{"compound": "Ni2LaCaSb2", "space_group": "P6_3/mmc", "method": "r2SCAN", "magnetic moment [μB per formula unit]": 0.00}
{"compound": "NaSi", "space_group": "C2/c", "method": "r2SCAN", "magnetic moment [μB per formula unit]": 0.00}
{"compound": "DyCu4Al", "space_group": "P-6m2", "method": "r2SCAN", "remark": "4f moments left out", "magnetic moment [μB per formula unit]": 0.00}
{"compound": "K2VMnH6", "space_group": "Fm-3m", "method": "r2SCAN", "magnetic moment [μB per formula unit]": 8.0}
{"compound": "CoNiCu2", "space_group": "P4/mmm", "method": "HSE06", "remark": "another spin order may be lower", "magnetic moment [μB per formula unit]": 3.31}
{"compound": "Sn5In2Zn5N12", "space_group": "Cm", "method": "r2SCAN+rVV10", "magnetic moment [μB per formula unit]": 0.00}
{"compound": "Zn2Ni20MoB6", "space_group": "F-43m", "method": "r2SCAN", "magnetic moment [μB per formula unit]": 0.00}
{"compound": "IrSb16Si15Te48", "space_group": "P1", "method": "r2SCAN+rVV10", "remark": "the magnetic order is undecided", "magnetic moment [μB per formula unit]": 0.00}
{"compound": "BiRh4Mn4Sb3", "space_group": "P-43m", "method": "r2SCAN", "remark": "another spin order may be lower", "magnetic moment [μB per formula unit]": 14.90}
{"compound": "CrRhK6F12", "space_group": "R-3m", "method": "LDA", "remark": "another spin order may be lower", "magnetic moment [μB per formula unit]": 3.0}
{"compound": "tricalcium dinitride (Ca3N2)", "space_group": "P-3m1", "method": "r2SCAN", "magnetic moment [μB per formula unit]": 0.00}
{"compound": "BiAuNa2", "space_group": "Cmme", "method": "r2SCAN", "magnetic moment [μB per formula unit]": 0.00}
{"compound": "Rh3RuCs2Sb4", "space_group": "C222", "method": "PBEsol", "magnetic moment [μB per formula unit]": 0.00}
{"compound": "Y3Co2", "space_group": "Cmmm", "method": "r2SCAN", "magnetic moment [μB per formula unit]": 0.00}
{"compound": "Mn6ZnO7", "space_group": "R3", "method": "r2SCAN+U", "magnetic moment [μB per formula unit]": 0.00}
{"compound": "MgSb2Te4", "space_group": "R-3m", "method": "r2SCAN+D4", "magnetic moment [μB per formula unit]": 0.00}